Calculated properties

When Al3Cu5In2O10 (P-1, #2) is calculated with r2SCAN meta-GGA, the net magnetic moment is 0.00 μB per formula unit.